Computed values

crystal	space group	case	method	remark	result
AgZn2AlTe4	I-42m	-	r2SCAN with spin–orbit coupling	-	undoped a-axis Seebeck coefficient at 900 K -487 uV/K; undoped c-axis Seebeck coefficient at 900 K -448 uV/K
SnCuF6	P-1	-	r²SCAN	-	electron effective mass 16.00 m0
Zn2SiS4	I-42m	bands: hse06, direction: fastest, kelvin: 300, field: 100, length: 50, mass: 0.375	ensemble Monte Carlo (on r2SCAN's valleys corrected by HSE06, with an input set by hand)	with an input chosen by hand	peak electron drift velocity 1.13 10⁷ cm/s; field required for 90% of maximum electron velocity 140 kV/cm; field Ep at the maximum of the electron velocity-field characteristic 200 kV/cm; percentage fall in electron velocity from its maximum on doubling the field 24 %; v_drift (electrons, F = 100 kV/cm) 0.81 10⁷ cm/s; average electron energy at 100 kV/cm 0.068 eV
Sr2HgOsO6	R3	189Os Mössbauer spectrum	r²SCAN	-	Os Mössbauer isomer shift with respect to the ¹⁸⁹Ir source -1.11 mm/s
SrO2	Pa-3	-	HSE	-	calculated band-gap energy 5.20 eV
Rb2LiIrBr6	P-3m1	-2.4% biaxial strain in the (11-20) plane	r²SCAN	-	cell length a 7.287 Å; cell length c 6.288 Å; volumetric mass density 4.792 g/cm³; nearest-neighbor distance averaged over all atoms 2.736 Å; minimum first-shell distance around Br 2.506 Å; maximum first-shell Br–neighbour separation r_max 2.675 Å
IrMnMoSi	F-43m	-	r²SCAN	-	molybdenum 4d density of states at the Fermi energy per eV per molybdenum atom 0.54; manganese 3d density of states at the Fermi energy per eV per manganese atom 0.13; iridium 5d density of states at the Fermi energy per eV per iridium atom 0.26; silicon 3p density of states at the Fermi energy per eV per silicon atom 0.079
half-Heusler BiCoZr	-	-	r2SCAN with spin–orbit coupling	The undoped crystal's own electrons and holes change the coefficient by 10 μV/K or more up to 10¹⁹ per cm³ at 900 K, and the second set's often at heavier doping and lower temperature too. Those values hang on the gap, and on giving electrons and holes the same relaxation time. HSE06 gives these bands a gap of 1.24 eV	Seebeck coefficient S of the undoped material at 600 K 32 uV/K; Seebeck coefficient S of the undoped material at 900 K -37 uV/K
OsMnEuP2	I-4m2	-	r²SCAN	-	average Bader volume of Eu 19.1 Å3; average Bader volume of Mn 10.6 Å3; average Bader volume of Os 18.9 Å3; average Bader volume of P 19.2 Å3
PdCo2Ti5Zr2	P4/mbm	-	r²SCAN	-	real part of the dielectric constant at a wavelength of 633 nm 0.42; imaginary part of the dielectric function at 633 nm 25
PuNaKBr6	P-31c	-	r2SCAN+U	-	magnetic polarization J 0.14 T
BiRh3Mg2	P-3m1	-	r²SCAN	-	magnitude of e²qQ/h at the Bi site 17.6 MHz; max. NQR freq. (Bi) 2.94 MHz
AlMo3Si2ON8H3	P3m1	-	HSE	-	calculated band-gap energy 1.09 eV
AlSiP	P3m1	-	r²SCAN	-	optical dielectric constant 8.94; ionic contribution to the dielectric constant 1.46; real part of the refractive index 2.99; refractive index anisotropy (Δn) 0.003; reflectivity below the band gap 0.249; electronic polarisability 10.7 Å³ per formula unit
Hg2PbTeO6	R-3	-	r²SCAN	-	EFG asymmetry (Pb) 0.00; tellurium electric field gradient (Vzz) 0.53 ×10²¹ V/m²; EFG asymmetry (Te) 0.00; oxygen electric field gradient (Vzz) 11.0 ×10²¹ V/m²; EFG asymmetry (O) 0.80
Ga2AlPAs2	P3m1	-	GFN1-xTB (tight binding)	without LO-TO splitting	highest Γ-point phonon frequency 361 1/cm
GeTe (germanium telluride)	Cmc2_1	-	r2SCAN+rVV10	-	density of states within about 0.2 eV of the Fermi energy 0.190 states/eV per atom; Fermi-surface average of vF 5.558 10⁵ m/s
YSc2In3Se6	C2/m	-	r2SCAN+rVV10	-	formation enthalpy -1.40 eV/atom
TaHfTe4	C2/m	-	r2SCAN+rVV10	-	density of states at the Fermi energy 0.45 per eV per atom
Ti2NbZrN4	Pmm2	-	HSE	-	density of states within about 0.2 eV of the Fermi energy 0.352 states/eV per atom
V3Pd on AlGaN2(0001)	-	-	r2SCAN with HSE06 band edges	this method failed its lab check	Ec − EF at the interface 0.80 eV; EF − Ev at the interface 3.38 eV
ordered SrMg0.5Zn1.5Pt2	P-4m2	-	r²SCAN	-	L* (CIELAB colour) 82; colour parameter a* -1; CIELAB b* 9; CIELAB chroma C* 9
AmHfB2O6	R-3c	-	r²SCAN	-	mean net atomic charge of Am from Bader analysis 1.67 e; mean net atomic charge of Hf from Bader analysis 2.79 e; mean net atomic charge of B from Bader analysis 2.42 e; mean net atomic charge of O from Bader analysis -1.55 e
Al2CoFeMnB2	P2/m	-	r²SCAN	-	mean atomic volume 9.8 Å³ per atom
Rh2O3(II)-type gallium oxide	-	gallium self-interstitial, in the growth that favours it most	r2SCAN with HSE06 band edges	further charges may be stable	formation energy at the VBM for charge state +3 -4.28 eV; formation energy at the VBM for charge state +1 3.08 eV
Ba2SrIrO6	C2/m	-	r²SCAN	-	mean force-constant self-term for Ba 75 N/m; mean force-constant self-term for Sr 172 N/m; mean force-constant self-term for Ir 728 N/m; mean force-constant self-term for O 172 N/m
Pu2CaTl3Te6	C2/m	-	r2SCAN+rVV10	-	mean atomic volume 34.9 Å³ per atom
Sn6GaLa3	Cmmm	-	r²SCAN	-	ρλ figure of merit along the worst transport axis 30.7 ×10⁻¹⁶ Ω m²
chalcopyrite Ga0.5Al0.5P	-	vacant gallium site, in the growth that favours it most	r2SCAN with HSE06 band edges	further charges may be stable	formation energy at the VBM for charge state -3 7.54 eV
WVMg2O6	P1	-	HSE	-	maximum absolute local magnetic moment on V (atomic-sphere integration) 1.55 μB; maximum absolute local magnetic moment on W (atomic-sphere integration) 0.41 μB
kesterite-type copper zinc germanium sulfide	-	-	r²SCAN	-	mean atomic volume 18.5 Å³ per atom
Co5Pd	P-3m1	at 5 GPa	LAK	-	net spin moment 1.62 μB/atom